DFT results

TM run on WCo4Al3 (I4/mmm) finished: calculated VBM–CBM gap = 0.00 eV